r2SCAN meta-GGA predicts that W2FeNaO8 (P2/c, No. 13) has a net magnetisation per formula unit of 0.00 Bohr magnetons.
r2SCAN meta-GGA predicts that LuPbLiO4 (Cc, No. 9) has a net magnetisation per formula unit of 0.00 Bohr magnetons.
SOGGA predicts that Ir2CeGe2 (P4/nmm, No. 129) has a net moment per formula unit of 0.49 μB.
r2SCAN meta-GGA predicts that FeCuPb2O4 (C2/c, No. 15) has a magnetic moment of 0.00 μB per formula unit.
r2SCAN meta-GGA gives Co2RhTi3 (P4/mmm, No. 123) a total magnetic moment of 2.45 μB per formula unit.
DFT (PBE) gives Rh3Os (P4/mmm, No. 123) a net magnetic moment of 0.00 μB/formula unit.
DFT (PBEsol) gives CuBe3O4 (Amm2, No. 38) (remark: another spin order may be lower) a net magnetisation per formula unit of 0.98 Bohr magnetons.
DFT (PBE) predicts that Cu2Sb-type AlMnGe has a total magnetic moment per formula unit of 1.76 μB.
r2SCAN meta-GGA gives CuPtNb6 (Pm-3, No. 200) a net magnetisation per formula unit of 0.00 Bohr magnetons.
HSE06 hybrid DFT gives IrSnZnMgSbO8 (P2_12_12_1, No. 19) a total magnetic moment per formula unit of 0.00 μB.
r²SCAN+rVV10 gives rock-salt NdSe (remark: 4f moments left out) a net moment per formula unit of 0.00 μB.
r2SCAN meta-GGA gives V2UO8 (C2/m, No. 12) a total spin moment per formula unit of 0.00 μB.
HSE06+D3 predicts that SnGa2CdP4 (Pc, No. 7) has a net moment per formula unit of 0.00 μB.
DFT-LDA predicts that HfReSe4 (Cmmm, No. 65) (remark: another spin order may be lower) has a net moment of 0.54 μB/formula unit.
r2SCAN meta-GGA predicts that WCaO4 (P2/c, No. 13) has a total spin moment per formula unit of 0.00 μB.
r²SCAN0 gives Sn8AgSr7F48 (I4/mmm, No. 139) (remark: the magnetic order is undecided) a total spin moment per formula unit of 1.00 μB.